Calculated properties

## Hf3Zr4TiN8 [R-3m]
r²SCAN results
hull distance: 56 meV per atom
atomisation energy per atom: 7.21 eV per atom
DOS(E_F): 0.34 per eV per atom
bare electronic specific heat coefficient γ: 13.0 mJ/(mol K²)
density: 9.49 g/cm3
DFT+SOC formation energy: -1.906 eV per atom

## YCu2Ga [P63/mmc]
r²SCAN results
hull distance: 56 meV per atom
atomisation energy per atom: 4.08 eV per atom
DOS(E_F): 0.57 per eV per atom
bare electronic specific heat coefficient γ: 5.32 mJ/(mol K²)
density: 6.97 g/cm3

## rhombohedral NiPd3Sb8 [R-3, No. 148]
r²SCAN results
hull distance: 13 meV per atom
atomisation energy per atom: 3.40 eV per atom
DOS(E_F): 0.30 per eV per atom
bare electronic specific heat coefficient γ: 8.4 mJ/(mol K²)
density: 8.31 g/cm3
DFT+SOC formation energy: -0.290 eV per atom

## tetragonal Br2Cu2O4Yb3 [I4/mmm, No. 139]
r2SCAN+rVV10 results
hull distance: 251 meV per atom
atomisation energy per atom: 4.88 eV per atom
DOS(E_F): 1.25 per eV per atom
bare electronic specific heat coefficient γ: 32.3 mJ/(mol K²)
density: 8.44 g/cm3
DFT+SOC formation energy: -2.211 eV per atom

## monoclinic Ag2Cl8NaPt [P2/m, No. 10]
r2SCAN+rVV10 results
hull distance: 29 meV per atom
atomisation energy per atom: 2.91 eV per atom
DOS(E_F): 0.18 per eV per atom
bare electronic specific heat coefficient γ: 5.0 mJ/(mol K²)
density: 4.28 g/cm3
DFT+SOC formation energy: -0.906 eV per atom

## tetragonal indium(I) fluoride (InF) [P4/nmm, No. 129]
r2SCAN+rVV10 results
hull distance: 23 meV per atom
atomisation energy per atom: 3.64 eV per atom
DOS(E_F): 0.08 per eV per atom
bare electronic specific heat coefficient γ: 0.36 mJ/(mol K²)
density: 6.03 g/cm3

## monoclinic InPd [C2/m, No. 12]
r²SCAN results
hull distance: 3 meV per atom
atomisation energy per atom: 3.82 eV per atom
DOS(E_F): 0.34 per eV per atom
bare electronic specific heat coefficient γ: 1.62 mJ/(mol K²)
density: 9.84 g/cm3

## FePd6Zn5 [C2/m]
r²SCAN results
hull distance: 14 meV per atom
atomisation energy per atom: 3.56 eV per atom
DOS(E_F): 0.27 per eV per atom
bare electronic specific heat coefficient γ: 7.6 mJ/(mol K²)
density: 10.14 g/cm3

## orthorhombic CoGa4PtSc2 [Amm2, No. 38]
r²SCAN results
hull distance: 43 meV per atom
atomisation energy per atom: 4.44 eV per atom
DOS(E_F): 0.51 per eV per atom
bare electronic specific heat coefficient γ: 9.60 mJ/(mol K²)
density: 8.00 g/cm3
DFT+SOC formation energy: -0.709 eV per atom

## monoclinic Ga2ZnZr2 [C2/m, No. 12]
r²SCAN results
hull distance: 21 meV per atom
atomisation energy per atom: 4.31 eV per atom
DOS(E_F): 0.65 per eV per atom
bare electronic specific heat coefficient γ: 7.70 mJ/(mol K²)
density: 7.16 g/cm3

## tetragonal Pd11Zr9 [I4/m, No. 87]
r²SCAN results
hull distance: 59 meV per atom
atomisation energy per atom: 5.48 eV per atom
DOS(E_F): 0.70 per eV per atom
bare electronic specific heat coefficient γ: 33.0 mJ/(mol K²)
density: 8.98 g/cm3

## hexagonal CuGeY [P63/mmc, No. 194]
r²SCAN results
hull distance: 0.0 meV per atom
atomisation energy per atom: 4.73 eV per atom
DOS(E_F): 0.31 per eV per atom
bare electronic specific heat coefficient γ: 2.22 mJ/(mol K²)
density: 6.52 g/cm3

## ScPt2In [P63/mmc]
r²SCAN results
hull distance: 77 meV per atom
atomisation energy per atom: 5.39 eV per atom
DOS(E_F): 0.49 per eV per atom
bare electronic specific heat coefficient γ: 4.60 mJ/(mol K²)
density: 12.27 g/cm3
DFT+SOC formation energy: -0.915 eV per atom

## orthorhombic AuNNi3 [Pmmm, No. 47]
r²SCAN results
hull distance: 94 meV per atom
atomisation energy per atom: 4.38 eV per atom
DOS(E_F): 0.58 per eV per atom
bare electronic specific heat coefficient γ: 6.85 mJ/(mol K²)
density: 11.49 g/cm3
DFT+SOC formation energy: 0.043 eV per atom

## orthorhombic Co2La5Mg [Immm, No. 71]
r²SCAN results
hull distance: 115 meV per atom
atomisation energy per atom: 3.81 eV per atom
DOS(E_F): 0.90 per eV per atom
bare electronic specific heat coefficient γ: 16.88 mJ/(mol K²)
density: 5.97 g/cm3

## rhombohedral Bi3CmRu4O14 [R-3m, No. 166]
r²SCAN results
hull distance: 8 meV per atom
atomisation energy per atom: 4.93 eV per atom
DOS(E_F): 0.26 per eV per atom
bare electronic specific heat coefficient γ: 0.73 ×10⁻⁴ k_B/K per atom
density: 9.05 g/cm3
net magnetic moment: 6.63 μB per formula unit